First-principles data

manganese gallium selenide (MnGaSe3) (Cmc21, no. 36)
functional: r²SCAN + SOC
magneto-crystalline anisotropy energy density K_MCA: 0.34 MJ/m³
magneto-crystalline anisotropy energy E_MCA: 0.25 meV per magnetic atom
anisotropy field Ba: 2.1 T
magnetic hardness parameter κ: 1.61
theoretical limit of the magnetic energy product (BH)_max: 33 kJ/m³
μ₀M_spin: 0.41 T